Simulation summary

HfTiRu2 [P4/mmm]; r2SCAN meta-GGA; product of resistivity and electron mean free path along the least favourable axis: 20.5 ×10⁻¹⁶ Ω m²
Cu2PdCoSc4 [R-3m]; r2SCAN meta-GGA; product of resistivity and electron mean free path along the least favourable axis: 23.1 ×10⁻¹⁶ Ω m²
Pt12Rh3Cr [P4/mmm]; r2SCAN meta-GGA; product of resistivity and electron mean free path along the least favourable axis: 8.93 ×10⁻¹⁶ Ω m²; spin polarization of the current: -23 %
Mn6TbGe6 [P6/mmm]; r2SCAN meta-GGA; product of resistivity and electron mean free path along the least favourable axis: 91.6 ×10⁻¹⁶ Ω m²